Simulation summary

Q: What does GGA-PBE give for ZrNbF6 in Fm-3m?
A: The volume of the unit cell (32 atoms) is 582.1 Å³.

Q: What does r²SCAN give for Al₇Mg₅O₁₆ in P2/m, #10?
A: The unit cell volume is 269.4 Å³ and the number of formula units Z is 1.

Q: What does LDA give for HgSe₂Sn in P6₃mc, #186?
A: The volume of the unit cell (8 atoms) is 219.7 Å³.

Q: What does GGA-PBE give for cubic Cl₃CsSn?
A: The cell volume is 178.9 Å³ and the number of atoms in the cell is 5.

Task: estimate the rev-vdW-DF2 result for SeTeTi in P6̄m2, #187.
Answer: unit cell volume 146.3 Å³, number of atoms in the cell 6 and volume per atom 24.39 Å³

Task: estimate the revPBE result for Li4TaBiNb2O12 in R3.
Answer: volume of the conventional unit cell (hexagonal axes) 692.3 Å³, number of formula units Z 3 and volume per atom 11.54 Å³

Task: estimate the LDA result for Pt2AgAu in P2/m.
Answer: unit-cell volume (4 atoms) 61.85 Å³ and volume per atom 15.46 Å³

Task: estimate the GGA-PBE result for Co₃RuSi₄ in R3, #146.
Answer: conventional cell volume (hexagonal axes) 277.6 Å³ and number of formula units Z 3

Task: estimate the r²SCAN result for TiRu3Be8 in P3m1.
Answer: unit cell volume 116.0 Å³, number of atoms in the cell 12 and volume per atom 9.670 Å³

Task: estimate the GGA-PBEsol result for TaV4Mo in Cmmm.
Answer: volume of the conventional unit cell 170.3 Å³ and number of atoms in the cell 12

Task: estimate the r2SCAN+rVV10 result for CaF₆Si in R3̄, #148.
Answer: unit cell volume (hexagonal axes) 299.3 Å³ and number of formula units Z 3

Q: What does PET-OMat-S+D3(BJ) (machine-learned potential) give for Hf3Br2Cl4 in P3m1?
A: The cell volume V (Z = 1) is 199.2 Å³.

Task: estimate the GGA-PBEsol result for SV₅W₄ in Amm2, #38.
Answer: unit cell volume 280.2 Å³ and number of atoms in the cell 20

Q: What does r2SCAN+U give for GaO₄V₂ in I4₁md, #109?
A: The conventional cell volume is 293.7 Å³ and the number of atoms in the cell is 28.

Task: estimate the r²SCAN result for Ti5GaAl4 in P4/mmm.
Answer: volume of the unit cell 159.4 Å³ and number of formula units Z 1

Task: estimate the GGA-PBEsol result for GeMgPb₂Te₄ in Cmmm, #65.
Answer: conventional cell volume 481.5 Å³ and number of formula units Z 2

Q: What does GGA-PBEsol give for Cd4Mg2Zn2Se3Te5 in Pm?
A: The cell volume V (16 atoms) is 478.8 Å³ and the volume per atom is 29.93 Å³.

Task: estimate the GFN1-xTB (tight binding) result for zinc-blende GaP in F-43m.
Answer: unit cell volume 180.3 Å³ and number of atoms in the cell 8

Task: estimate the r²SCAN result for Ag₄GeS₆Si in Cm, #8.
Answer: unit cell volume (24 atoms) 522.4 Å³

Task: estimate the SevenNet-l3i5 (machine-learned potential) result for HgSSeZn in Cm, #8.
Answer: volume of the unit cell 403.0 Å³ and number of formula units Z 4

Q: What does r²SCAN give for K2AgAuS2 in Pmmn?
A: The volume of the unit cell (12 atoms) is 300.9 Å³.

Task: estimate the r²SCAN result for Ag₃MgSn in Cmcm, #63.
Answer: conventional cell volume (20 atoms) 378.2 Å³

Task: estimate the GGA-PBE result for Au₂La in P6/mmm, #191.
Answer: conventional cell volume 73.98 Å³ and number of atoms in the cell 3

Task: estimate the r2SCAN+rVV10 result for CaGaP in P4/nmm, #129.
Answer: unit cell volume 138.4 Å³ and number of formula units Z 2

Q: What does r²SCAN give for GeNi₂Sc₆ in Immm, #71?
A: The volume of the conventional unit cell is 703.4 Å³ and the number of formula units Z is 4.

Task: estimate the r²SCAN result for Tc2Os6IrC in P3m1.
Answer: unit cell volume (Z = 1) 132.0 Å³ and volume per atom 13.20 Å³

Q: What does GGA-PBEsol give for Cu₄MgTi in Cmmm, #65?
A: The unit-cell volume is 157.2 Å³, the number of atoms in the cell is 12 and the volume per atom is 13.10 Å³.

Task: estimate the PET-OMat-S (machine-learned potential) result for CaHf₃O₉Pb₂ in Cmmm, #65.
Answer: unit cell volume (Z = 2) 424.1 Å³ and volume per atom 14.14 Å³

Q: What does HSE give for NiPt₂Zr₃ in P2₁/m, #11?
A: The cell volume V is 218.3 Å³ and the number of atoms in the cell is 12.

Task: estimate the r2SCAN+rVV10 result for Ac₂K₃S₆Y in C2/m, #12.
Answer: volume of the conventional unit cell 695.3 Å³, number of atoms in the cell 24 and volume per atom 28.97 Å³

Task: estimate the PET-OMAD-S+D3(BJ) (machine-learned potential) result for S₆SeZn₇ in R3m, #160.
Answer: unit cell volume (hexagonal axes, Z = 3) 801.6 Å³

Task: estimate the r²SCAN result for Mg₄Pd₂Y in P4₂/mnm, #136.
Answer: volume of the unit cell (Z = 2) 285.7 Å³